First-principles data

Formula & Space group & Theory & Mass per unit volume [g cm⁻³] & Decomposition energy (negative if stable) [meV/atom] & D(E_F) [per eV per atom] \\
\hline
SmTaC₂ & No. 166 & r²SCAN & 10.72 & 46 & 0.17 \\